Formula; Symmetry; Functional; Main component V_zz of the EFG tensor at Hf [×10²¹ V/m²]; η_Q(Hf); Magnitude of the Hf quadrupole coupling constant [MHz]; Highest pure quadrupole resonance frequency of hafnium [MHz]
HfAu; P4/nmm; r²SCAN; 11.7; 0.00; 953; 204